L12-ordered Mn3Ir by PBE+D3 -> cell volume V 48.56 Å³, number of formula units Z 1, volume per atom 12.14 Å³
Ni2FeCl7 [P-1] by r2SCAN+rVV10 -> cell volume V (Z = 2) 417.4 Å³
Sc2GaAlS6 [Cm] by DFT (LDA) -> cell volume V 382.7 Å³, number of formula units Z 2, volume per atom 19.13 Å³
cubic HfRu2Si [Fm-3m] by MS-B86bl -> cell volume V 231.3 Å³, number of formula units Z 4
CaMg2N2 [P-3m1] by DFT-r2SCAN -> cell volume V (Z = 1) 65.15 Å³
Ti2NbGa [Fm-3m] by DFT-r2SCAN -> cell volume V 261.1 Å³, number of atoms in the cell 16
BaSrP4N8 [Imm2] by DFT-r2SCAN -> cell volume V 352.8 Å³, number of atoms in the cell 28
MnCo4In11 [P2/m] by DFT-r2SCAN -> cell volume V 321.8 Å³, number of formula units Z 1
monoclinic TaNb3Pd8 [C2/m] by PET-MAD-S 1.6 (machine-learned potential) -> cell volume V 374.1 Å³, number of atoms in the cell 24, volume per atom 15.59 Å³
orthorhombic HfTiZr2Co2Si4 [C222] by N12 -> cell volume V 309.5 Å³, number of atoms in the cell 20, volume per atom 15.47 Å³
Cs4RbKAs2 [P-6m2] by DFT-HSE06 -> cell volume V (8 atoms) 368.3 Å³
rhombohedral BaMgSe2 [R3m] by DFT (LDA) -> cell volume V (hexagonal axes, 12 atoms) 314.8 Å³
Ag2SbOF5 [Imm2] by DFT-r2SCAN (remark: doubtful: two programs disagree under PBEsol) -> cell volume V 335.7 Å³, number of atoms in the cell 18
CoPd2 [I4/mcm] by DFT-PBE -> cell volume V (12 atoms) 173.2 Å³
orthorhombic KBa2BiO5 [Immm] by DFT-HSE06 -> cell volume V 336.1 Å³, number of formula units Z 2, volume per atom 18.67 Å³
Hf2Ti6SiGe3 [C2] by DFT-r2SCAN -> cell volume V 402.9 Å³, number of formula units Z 2
trigonal Bi5SbSe6 [P3m1] by GFN1-xTB (tight binding) -> cell volume V 319.3 Å³, number of formula units Z 1
trigonal InBN2 [P-3m1] by DFT (LDA) -> cell volume V 97.52 Å³, number of atoms in the cell 8
γ-CuBr [F-43m] by PET-MAD-S 1.6 (machine-learned potential) -> cell volume V 180.2 Å³, number of atoms in the cell 8, volume per atom 22.52 Å³
SrAsH [R3m] by PBEsol+D3 -> cell volume V (hexagonal axes) 189.3 Å³, number of formula units Z 3
tetragonal Ti5TaSn2 [P-4m2] by DFT-r2SCAN -> cell volume V 145.7 Å³, number of atoms in the cell 8
monoclinic Pb2CdSn3S6 [C2/m] by SevenNet-l3i5 (machine-learned potential) -> cell volume V (Z = 2) 610.9 Å³
trigonal SeS2 [P-3m1] by PBEsol+D3(BJ) -> cell volume V (3 atoms) 56.80 Å³, volume per atom 18.93 Å³
cubic B4AsP3 [P-43m] by GFN1-xTB (tight binding) -> cell volume V 98.04 Å³, number of atoms in the cell 8, volume per atom 12.26 Å³